DFT results

compound; space group; method; remark; result
Co4HfVSi4; Cmmm; RPBE; another spin order may be lower; total moment μ_tot 1.86 μB per formula unit
TiCrNb2C4; C2/m; MS1; another spin order may be lower; total magnetization per formula unit 2.07 μB
YAu2; #139; r²SCAN+rVV10; -; magnetic moment 0.00 μB/formula unit
CsRu(NH3)6(ClO4)2Cl2; #148; r²SCAN+rVV10; -; total moment μ_tot 1.00 μB per formula unit
weberite-type Na2MgFeF7; -; PBE+U; other calculations of this phase find no net moment; net magnetic moment 5.00 μB/formula unit
BiSb4Te2; R-3m; r²SCAN+D4; -; net magnetic moment 0.00 μB/formula unit
K2LiTa6O12(PO4)3; #1; HSE06; -; net magnetic moment 0.00 μB per formula unit
Li6BP(PO4)2; Imm2; r²SCAN+rVV10; -; magnetic moment per formula unit 0.00 μB
Na2SnCl4; #74; r2SCAN; -; magnetic moment 0.00 μB per formula unit
ScTa2Fe; P4/mmm; r²SCAN+rVV10; another spin order may be lower; net magnetic moment 1.31 μB/formula unit
Mn3Fe3PtNi; #99; PBEsol; another spin order may be lower; total magnetization per formula unit 5.53 μB
(C2H8N)2(Br2)Br2; #53; r²SCAN+rVV10; -; total magnetic moment 0.00 μB/formula unit
L12 Fe3Pt; #221; r2SCAN; -; total spin moment 9.4 μB/formula unit
FePt3Pd12; #123; PBEsol; -; magnetic moment per formula unit 5.6 μB
MnZn2CoSe4; #111; AM05; another spin order may be lower; total magnetic moment per formula unit 7.49 μB
UAsSe; #129; BEEF-vdW; -; net moment 2.51 μB/formula unit
BaAuBi; #216; vdW-DF-cx; -; total magnetization per formula unit 0.00 μB
Cu2ZnGeTe3S; #8; r²SCAN+rVV10; -; magnetic moment per formula unit 0.00 μB
Ba2YCu4O8; Cmmm; PBE; -; total spin moment per formula unit 0.00 μB
RbBiO2; #166; r²SCAN+rVV10; -; magnetic moment 0.00 μB per formula unit
H2SiCO; #36; r²SCAN+rVV10; -; total spin moment per formula unit 0.00 μB
CsGaH3; #12; r²SCAN+rVV10; -; total spin moment 0.00 μB per formula unit
alpha-MnS; Fm-3m; MS2; in its own antiferromagnetic order; total moment μ_tot 0.00 μB per formula unit
MnFe; #166; OFR2; -; magnetic moment 1.38 μB per formula unit